HSE06 predicts that BaYAlS4 in P2_1/m, no. 11 has a theoretical bandgap of 2.7 eV.
r²SCAN predicts that Sm2O2Te in I4/mmm, no. 139 (at 300 K) has a κ_ph ∥ a of 7.9 W m⁻¹ K⁻¹, a lattice thermal conductivity along the b axis of 7.9 W m⁻¹ K⁻¹ and a κ_L,c of 2.5 W m⁻¹ K⁻¹.
r²SCAN gives Fe0.77B0.15W0.08 metallic glass (remark: a learned potential made the glass) a ρ of 8.76 g cm⁻³.
r2SCAN with HSE06 band edges gives the V_S defect in ordered BeSe0.5S0.5 in I-42d, no. 122 (remark: further charges may be stable) a FWHM at room temperature of the luminescence from hole capture by a centre of charge +1 of 0.54 eV.
r²SCAN predicts that Ca2MgIr3 in P63/mmc has a mean-field transition temperature T_MF of 51 K, a T_CW of 51 K and a magnon band width of 262 meV.
r2SCAN+rVV10 shifted to the HSE06 gap predicts that Tl3PmDy2S6 in C2/m (remark: 4f levels left out) has a theoretical excess of the optical onset over the energy gap of 0.93 eV, an energy at which direct absorption first reaches 10 per micrometre of 3.68 eV, a 589 nm absorption coefficient due to k-conserving transitions of 0.00 per μm and a theoretical maximum power conversion efficiency of a 0.5 μm thick solar cell from direct absorption of 2.4 %.
r2SCAN+rVV10 gives HfVTe4 in P2/m a plasma frequency ω_p of 2.54 eV, a Fermi-surface rms average of v_F of 4.59 ×10⁵ m/s, a figure of merit ρ_0λ of 38.8 ×10⁻¹⁶ Ω m², a lowest plasma frequency ω_p of 2.09 eV, a largest intraband plasma frequency of 2.78 eV and a ρ_0λ along the best axis of 33.7 ×10⁻¹⁶ Ω m².
r²SCAN gives Zn3InAlO6 in R3m, no. 160 a G of 56.6 GPa, an elastic modulus of 153 GPa, a Poisson's coefficient ν of 0.35, a mass density of 5.73 g cm⁻³, a bulk modulus −V(∂P/∂V) of 171 GPa and a universal elastic anisotropy index of 0.19.